Computed values

RbLi5Ca3B21F6 [No. 123] by DFT-HSE06 → calculated Eg^dir 0.41 eV
HfOsBe4 [No. 216] by DFT-r2SCAN → calculated Eg^dir 0.28 eV, calculated band gap in the presence of spin-orbit coupling 0.21 eV
Fr2AgCuF6 [No. 139] by DFT-HSE06 → calculated Eg^dir 2.02 eV, calculated band gap in the presence of spin-orbit coupling 1.84 eV
CsNiTiOF5 [No. 74] by DFT-HSE06 → calculated Eg^dir 4.58 eV
In2Te2S [No. 160] by DFT-HSE06 → calculated Eg^dir 1.35 eV
VAsO2Br [No. 11] by DFT-HSE06 → calculated Eg^dir 3.66 eV
Na3La2YSe6 [No. 12] by DFT-HSE06 → calculated Eg^dir 2.90 eV, calculated band gap in the presence of spin-orbit coupling 2.68 eV
Na2HgGeO4 [No. 31] by DFT-HSE06 → calculated Eg^dir 2.97 eV, calculated band gap in the presence of spin-orbit coupling 2.80 eV, calculated min. direct gap (incl. SOC) 2.93 eV
LiBa3Ru2O9 [No. 63] by DFT-r2SCAN → calculated Eg^dir 0.17 eV
Cs5USe5 [No. 12] by r2SCAN+rVV10 → calculated Eg^dir 1.19 eV, calculated band gap in the presence of spin-orbit coupling 0.97 eV
γ-Na2MoO4 by DFT-HSE06 → calculated Eg^dir 5.69 eV, calculated band gap in the presence of spin-orbit coupling 5.66 eV [measured: Na2MoO4 (Fd-3m): optical gap = 4.57 eV (absorption edge from [F(R)hv]^2 plot, UV-Vis diffuse reflectance)]
ZnZrO3 [No. 167] by GW (G₀W₀@r2SCAN) → calculated Eg^dir 5.77 eV, QP weight at the VBM 0.77, Z(CBM) 0.83, calculated band gap in the presence of spin-orbit coupling 5.70 eV, calculated min. direct gap (incl. SOC) 5.77 eV
Li2Mn(SO4)2·2H2O [P21/c] by r2SCAN+U+rVV10 → calculated Eg^dir 4.95 eV
K2UTeO7 [No. 14] by DFT-HSE06 → calculated Eg^dir 3.93 eV, calculated band gap in the presence of spin-orbit coupling 3.69 eV, calculated min. direct gap (incl. SOC) 3.74 eV
K3HSe2O8 [No. 15] by DFT-HSE06 → calculated Eg^dir 5.92 eV
BiScIn2S6 [P21/m] by DFT-HSE06 → calculated Eg^dir 2.71 eV, calculated band gap in the presence of spin-orbit coupling 2.15 eV, calculated min. direct gap (incl. SOC) 2.31 eV